Calculations on Cu4GeS4 [#14] with r²SCAN yield a volume of the unit cell of 1251 Å³, a number of formula units Z of 8 and a volume per atom of 17.37 Å³.
With vdW-DF, we obtain for PtNi2Al3 [P4/mmm] a volume of the unit cell of 81.46 Å³, a number of atoms in the cell of 6 and a volume per atom of 13.58 Å³.
With r²SCAN, we obtain for Be4BAs [I41/amd] a volume of the unit cell of 246.0 Å³, a number of formula units Z of 4 and a volume per atom of 10.25 Å³.
With r²SCAN+rVV10, we obtain for BiTe2 [C2/m] a unit cell volume of 398.5 Å³ and a number of atoms in the cell of 12.